Computed values

Within LDA, Mn$_{2}$C in Pnnm is found to have a magnetic moment of 0.78 μB/atom.